At the a learned potential, quasi-harmonic to first order, at constant pressure, without any electrons' part, on a structure that the potential relaxed and DFT didn't level, Mo2SbS2 [P2_1/m, no. 11] shows a Cp at 300 K (MLIP) of 110.0 J/(mol K). At the a learned potential, quasi-harmonic to first order, at constant pressure, without any electrons' part, on a structure that the potential relaxed and DFT didn't level, Ti4Ag9C3 [R-3m, no. 166] shows a Cp at 300 K (MLIP) of 349 J/(mol K). At the a learned potential, quasi-harmonic to first order, at constant pressure, without any electrons' part, on a structure that the potential relaxed and DFT didn't level, Sc2InS4 [C2/m, no. 12] shows a Cp at 300 K (MLIP) of 157.5 J/(mol K). At the a learned potential, quasi-harmonic to first order, at constant pressure, without any electrons' part, on a structure that the potential relaxed and DFT didn't level, Sc2BC2 [I4/mmm, no. 139] shows a Cp at 300 K (MLIP) of 87.0 J/(mol K). At the a learned potential, quasi-harmonic to first order, at constant pressure, without any electrons' part, on a structure that the potential relaxed and DFT didn't level, Tl4In2Se5 [P2_1/c, no. 14] shows a Cp at 300 K (MLIP) of 277 J/(mol K). According to a learned potential, quasi-harmonic to first order, at constant pressure, without any electrons' part, on a structure that the potential relaxed and DFT didn't, Cd3Sc2Ge3S12 [P312, no. 149] has a Cp at 300 K (MLIP) of 448 J/(mol K). At the a learned potential, quasi-harmonic to first order, at constant pressure, without any electrons' part, on a structure that the potential relaxed and DFT didn't level, Mg3NbNi8Ga3Ge [Pm-3m, no. 221] shows a Cp at 300 K (MLIP) of 382 J/(mol K). At the a learned potential, quasi-harmonic to first order, at constant pressure, on a structure that the potential relaxed and DFT didn't level, Y4Cr2NbSbO14 [C2/m] shows a Cp at 300 K (MLIP) of 422 J/(mol K). According to a learned potential, quasi-harmonic to first order, at constant pressure, without any electrons' part, on a structure that the potential relaxed and DFT didn't, Mo2RuAl4B2 [Pmmn, no. 59] has a Cp at 300 K (MLIP) of 181.8 J/(mol K). According to a learned potential, quasi-harmonic to first order, at constant pressure, without any electrons' part, on a structure that the potential relaxed and DFT didn't, Ti2PdCu2 [P4/nmm, no. 129] has a Cp at 300 K (MLIP) of 118.5 J/(mol K). According to a learned potential, quasi-harmonic to first order, at constant pressure, on a structure that the potential relaxed and DFT didn't, BaLa2ZnO5 [I4/mcm, no. 140] has a Cp at 300 K (MLIP) of 197.1 J/(mol K). At the a learned potential, quasi-harmonic to first order, at constant pressure, without any electrons' part, on a structure that the potential relaxed and DFT didn't level, MgNi [Fd-3m, no. 227] shows a Cp at 300 K (MLIP) of 46.8 J/(mol K).